Crystal, Symmetry, Functional, Real permittivity ε′ at 633 nm, Imaginary part of the relative permittivity at 633 nm
Ti2MnNiPd2Al2, "P-4m2, no. 115", r2SCAN meta-GGA, 9.3, 23
Lu3Cu3Ga8, "Immm, no. 71", r2SCAN meta-GGA, 2.9, 33
TaZnGa2, I-4m2, r2SCAN meta-GGA, 10, 18
BaScGa2, "P4/mmm, no. 123", r2SCAN meta-GGA, -3.0, 25